First-principles data

IrPdSrO$_6$ [No. 163], temperature: 300 K by r²SCAN => κ$_L$ 6.3 W/m·K, isotopically pure lattice thermal conductivity 6.3 W/m·K, κ$_L$ at 100 nm grain size 4.5 W/m·K, lattice thermal diffusivity (D$_{lat}$) 2.8 mm²/s, constant-volume heat capacity 2.24 MJ/(m³ K), heat-capacity-weighted mean anharmonic linewidth relative to frequency (%) 0.98
Ca3BiTe [Cmce], at 300 K by r2SCAN+rVV10 => lattice thermal conductivity along the a axis 0.87 W/m·K, lattice thermal conductivity along [010] 1.4 W/m·K, κ$_L$,c 1.3 W/m·K
Al2Si4O10(O2) [P-1], at 300 K by r2SCAN+rVV10 => κ$_L$ 20 W/m·K, isotopically pure lattice thermal conductivity 20 W/m·K, κ$_L$ at 100 nm grain size 13 W/m·K, lattice thermal diffusivity (D$_{lat}$) 9.4 mm²/s, constant-volume heat capacity 2.09 MJ/(m³ K), heat-capacity-weighted mean anharmonic linewidth relative to frequency (%) 0.99
AuBiO$_3$ [No. 62], temperature: 600 K by r2SCAN+rVV10 => lattice thermal conductivity along the a axis 1.2 W/m·K, lattice thermal conductivity along [010] 4.7 W/m·K, κ$_L$,c 3.6 W/m·K
InMg$_2$AgSe$_4$ [No. 8], temperature: 300 K by r2SCAN+rVV10 => lattice thermal conductivity along the a axis 0.78 W/m·K, lattice thermal conductivity along [010] 1.5 W/m·K, κ$_L$,c 0.96 W/m·K
barium tetragermanate [No. 150], temperature: 300 K by r²SCAN => κ$_L$ 3.4 W/m·K, isotopically pure lattice thermal conductivity 3.4 W/m·K, κ$_L$ at 100 nm grain size 2.6 W/m·K, lattice thermal diffusivity (D$_{lat}$) 1.5 mm²/s, constant-volume heat capacity 2.23 MJ/(m³ K), heat-capacity-weighted mean anharmonic linewidth relative to frequency (%) 1.4
AlPtLaO$_6$ [No. 149], temperature: 600 K by r²SCAN => lattice thermal conductivity along the a axis 2.1 W/m·K, lattice thermal conductivity along [010] 2.1 W/m·K, κ$_L$,c 1.9 W/m·K
urusovite CuAlO$_5$As, temperature: 600 K by r²SCAN => κ$_L$ 3.4 W/m·K, isotopically pure lattice thermal conductivity 3.4 W/m·K, κ$_L$ at 100 nm grain size 2.6 W/m·K, lattice thermal diffusivity (D$_{lat}$) 1.2 mm²/s, constant-volume heat capacity 2.85 MJ/(m³ K), heat-capacity-weighted mean anharmonic linewidth relative to frequency (%) 3.3